We ran vdW-DF3-opt1 on Cd₄N₆NbTa (space group C2) and found that its unit cell volume (24 atoms) is 352.2 Å³.
When ScHfAu2N (space group P3m1) is calculated with r2SCAN meta-GGA, the unit cell volume (5 atoms) is 81.95 Å³.
When NbPtRhRu (space group Pmmm) is calculated with HSE06 hybrid DFT, the volume of the conventional unit cell (4 atoms) is 58.14 Å³ and the volume per atom is 14.53 Å³.
When AgBr₃ClRb₂ (space group Amm2) is calculated with r2SCAN meta-GGA, the conventional cell volume is 513.3 Å³, the number of formula units Z is 2 and the volume per atom is 36.67 Å³.
When WVS2Se2 (space group P-6m2) is calculated with PBE+D3(BJ), the unit-cell volume (Z = 1) is 109.6 Å³.
When Ga3AlO6 (space group Cm) is calculated with MACE-MPA-0 (machine-learned potential), the volume of the conventional unit cell is 213.2 Å³ and the number of formula units Z is 2.
When YNbO4 (space group I41/amd) is calculated with r2SCAN meta-GGA, the cell volume V is 349.7 Å³ and the number of atoms in the cell is 24.
We ran r2SCAN meta-GGA on CoFeLi₄S₄ (space group Cm) and found that its cell volume V (20 atoms) is 321.6 Å³.
We ran optB88-vdW on fangite (AsS₄Tl₃) and found that its unit cell volume (Z = 4) is 903.0 Å³.
We ran r2SCAN meta-GGA on CaPb2SnTe4 (space group P2/m) and found that its volume of the conventional unit cell is 271.0 Å³, its number of atoms in the cell is 8 and its volume per atom is 33.87 Å³.
When Mg₆O₇Zn (space group R3̄m) is calculated with DFT (PBEsol), the unit cell volume (hexagonal axes) is 395.1 Å³, the number of formula units Z is 3 and the volume per atom is 9.406 Å³.
We ran r²SCAN+rVV10 on B₂F₈Pd (space group C2/m) (remark: doubtful: it relaxed to a cell whose proportions differ from the given one's by over 8%) and found that its volume of the unit cell (22 atoms) is 252.7 Å³.